Calculated properties

* Pu2OBr8 [Immm]: r2SCAN+rVV10 conduction-band effective mass 12.00 m0
* Ta₃SI₇ [P3m1]: r2SCAN+rVV10 conduction-band effective mass 1.20 m0
* C₁₂H₂₁NO [P2₁]: r2SCAN+rVV10 conduction-band effective mass 2.90 m0
* HgAlTeI [P3m1]: r2SCAN+rVV10 conduction-band effective mass 0.32 m0
* C₂₆H₂₄Cl₂N₈NiO₁₀S₂ [P-1]: r2SCAN+rVV10 conduction-band effective mass 8.30 m0
* Zn₄O₃S [I-42m], +0.8% uniaxial strain along [110]: optB88-vdW conduction-band effective mass 0.15 m0
* Bi₂₄O₃₃(AsO₄)₂ [P222]: r2SCAN conduction-band effective mass 0.82 m0
* Cs6RbKAu4P4 [Cm]: r2SCAN conduction-band effective mass 0.37 m0
* Na₃Rh₃SnO₈ [R-3m]: r2SCAN conduction-band effective mass 0.90 m0
* trigonal thallium molybdate: r2SCAN conduction-band effective mass 2.10 m0
* AcGaF6 [R-3m]: r2SCAN conduction-band effective mass 0.49 m0
* yttrium hydroxide [R-3]: r2SCAN conduction-band effective mass 0.54 m0